Simulation summary

| Compound | Symmetry | Case | Method | Result |
|---|---|---|---|---|
| C8H7BrO3 | C2/c | - | r²SCAN+rVV10 | calculated band-gap energy 2.91 eV |
| Ru3CuPtNi7 | Pmmm | - | PBEsol | ρ 11.55 g/cc; mean distance to the closest neighbouring atom 2.496 Å; unit cell dimension a 3.563 Å; unit-cell parameter b 3.621 Å; unit-cell edge length c 10.84 Å; mean Ru-site bond distance (CN = 12) 2.546 Å |
| LaRuAuGa2 | P4/nmm | - | PBEsol | formation energy from the elements -0.51 eV atom⁻¹ |
| β-BiB3O6 | - | holes | HSE06 + spin-orbit coupling | Seebeck coefficient (1e+18 cm⁻³ doping, 900 K) 710 uV/K; Seebeck coefficient (1e+19 cm⁻³ doping, 900 K) 512 uV/K; Seebeck coefficient (1e+20 cm⁻³ doping, 900 K) 314 uV/K; Seebeck coefficient (1e+21 cm⁻³ doping, 900 K) 121 uV/K |
| AuZrTe2 | Amm2 | - | r²SCAN+rVV10 | wavelength at the reflectance minimum 580 nm; reflectance R(λ_dip) 38 % |
| Fm-3m HfC(100)/Pmmn Cu3Al(001) | - | - | r²SCAN+rVV10 | interfacial work of separation 2.43 J/m2; shortest nearest-neighbor distance across the interface 1.98 Å; contact potential difference -0.35 eV |
| AlAsP (P content 93.75%)/GaAsP (P content 93.75%) heterostructure, (001) orientation, at the in-plane lattice constant of GaP | - | - | HSE06 + spin-orbit coupling | conduction band lineup (GaAs0.0625P0.9375 measured from AlAs0.0625P0.9375) 0.607 eV; valence band lineup (AlAs0.0625P0.9375 measured from GaAs0.0625P0.9375) -0.588 eV; calculated band gap of AlAs0.0625P0.9375 2.135 eV; calculated band gap of GaAs0.0625P0.9375 2.154 eV |
| InHf2S4 | P2/m | - | r²SCAN+rVV10 | volume per atom 24.1 Å3/atom |